First-principles data

Crystal; Space group; System; Method; Result
tetragonal InCuNi2; I4/mmm; (100)-oriented surface, 3.8 Å slab; PBEsol+DMFT; Sommerfeld coefficient γ 13.648 mJ/(mol K²)
orthorhombic AgNi5; Cmmm; constrained to the Ni5In lattice; PBEsol+DMFT; Sommerfeld coefficient γ 152.94 mJ/(mol K²)
Sc6GeP2Se3; C2/m; -; r2SCAN meta-GGA; "energy above the hull (EAH) 5 meV atom⁻¹; cohesive energy Ec 5.24 eV/atom; density of states at the Fermi level 0.34 per eV per atom; unenhanced Sommerfeld coefficient γ 9.6 mJ/(mol K²); volumetric mass density 4.43 g/cm^3"
monoclinic Mn2Nb6Ti; C2/m; -; r2SCAN meta-GGA; "cohesive energy Ec 5.49 eV/atom; density of states at the Fermi level 0.99 per eV per atom; unenhanced Sommerfeld coefficient γ 21.06 mJ/(mol K²); volumetric mass density 7.81 g/cm^3"
hexagonal Zn3AuPtRhZr3; P-6; -; r2SCAN meta-GGA; "energy above the hull (EAH) 4 meV atom⁻¹; cohesive energy Ec 4.73 eV/atom; density of states at the Fermi level 0.49 per eV per atom; unenhanced Sommerfeld coefficient γ 10.44 mJ/(mol K²); volumetric mass density 10.23 g/cm^3; heat of formation with spin-orbit effects included -0.740 eV/atom"
orthorhombic La4KTe5; Immm; -; r2SCAN+rVV10; "energy above the hull (EAH) 16 meV atom⁻¹; cohesive energy Ec 4.82 eV/atom; density of states at the Fermi level 0.45 per eV per atom; unenhanced Sommerfeld coefficient γ 10.7 mJ/(mol K²); volumetric mass density 5.88 g/cm^3; heat of formation with spin-orbit effects included -1.781 eV/atom"
cubic Ba4GeP4; P-43n; -; r2SCAN+rVV10; "vibrational contribution to the entropy at 50 K 52.2 J/(mol K); vibrational contribution to the entropy at 100 K 136.8 J/(mol K); vibrational contribution to the entropy at 200 K 261.9 J/(mol K); vibrational contribution to the entropy at 298 K 344.7 J/(mol K); vibrational contribution to the entropy at 600 K 496.8 J/(mol K); vibrational contribution to the entropy at 1000 K 611.1 J/(mol K)"
cubic Al2CuRu; Fm-3m; -; DFT-LDA; "minimum optical phonon frequency ω_min at the Γ point (imaginary modes negative) 158.2 cm^-1; directionally averaged linear coefficient of thermal expansion (CTE) at 300 K 10.95 ppm/K; mean Gruneisen parameter ⟨γ⟩ (300 K) 2.068; Cp(300 K) 92.84 J/(mol K); S(298.15 K) 112.32 J/(mol K)"
NaCl-type RbH; -; -; r2SCAN+rVV10; "vibrational contribution to the entropy at 50 K 14.4 J/(mol K); vibrational contribution to the entropy at 100 K 29.4 J/(mol K); vibrational contribution to the entropy at 200 K 48.2 J/(mol K); vibrational contribution to the entropy at 298 K 62.2 J/(mol K); vibrational contribution to the entropy at 600 K 92.0 J/(mol K); vibrational contribution to the entropy at 1000 K 116.2 J/(mol K)"
Ta3Nb3Au; P-1; -; r2SCAN meta-GGA; "energy above the hull (EAH) 50 meV atom⁻¹; cohesive energy Ec 6.70 eV/atom; density of states at the Fermi level 0.85 per eV per atom; unenhanced Sommerfeld coefficient γ 14.00 mJ/(mol K²); volumetric mass density 13.58 g/cm^3; heat of formation with spin-orbit effects included -0.056 eV/atom"
hexagonal Ga2CrSc6; P-62m; -; r2SCAN meta-GGA; "energy above the hull (EAH) 53 meV atom⁻¹; cohesive energy Ec 4.01 eV/atom; density of states at the Fermi level 0.62 per eV per atom; unenhanced Sommerfeld coefficient γ 13.14 mJ/(mol K²); volumetric mass density 4.00 g/cm^3"
monoclinic CuPt2Pd8; C2/m; -; r2SCAN meta-GGA; "energy above the hull (EAH) 16 meV atom⁻¹; cohesive energy Ec 4.40 eV/atom; density of states at the Fermi level 1.40 per eV per atom; unenhanced Sommerfeld coefficient γ 36.2 mJ/(mol K²); volumetric mass density 13.4 g/cm^3; heat of formation with spin-orbit effects included -0.037 eV/atom"
hexagonal In4Sc5; P6_3/mcm; -; r2SCAN meta-GGA; "energy above the hull (EAH) 31 meV atom⁻¹; cohesive energy Ec 3.80 eV/atom; density of states at the Fermi level 0.68 per eV per atom; unenhanced Sommerfeld coefficient γ 14.40 mJ/(mol K²); volumetric mass density 5.48 g/cm^3"
cubic Pu3KCs4Cl12; Im-3m; -; r2SCAN+U; "energy above the hull (EAH) 3 meV atom⁻¹; density of states at the Fermi level 0.48 per eV per atom; unenhanced Sommerfeld coefficient γ 22.4 mJ/(mol K²); volumetric mass density 3.94 g/cm^3; density of states at the Fermi level with spin-orbit coupling 0.51 per eV per atom"
orthorhombic Pd9Rh4Ti11; Cmmm; -; r2SCAN meta-GGA; "energy above the hull (EAH) 42 meV atom⁻¹; cohesive energy Ec 5.22 eV/atom; density of states at the Fermi level 0.63 per eV per atom; unenhanced Sommerfeld coefficient γ 35.8 mJ/(mol K²); volumetric mass density 8.52 g/cm^3"
monoclinic VNO; P2_1/c; -; DFT (PBEsol); "minimum optical phonon frequency ω_min at the Γ point (imaginary modes negative) 190.4 cm^-1; directionally averaged linear coefficient of thermal expansion (CTE) at 300 K 5.978 ppm/K; mean Gruneisen parameter ⟨γ⟩ (300 K) 1.421; Cp(300 K) 51.81 J/(mol K); S(298.15 K) 38.07 J/(mol K)"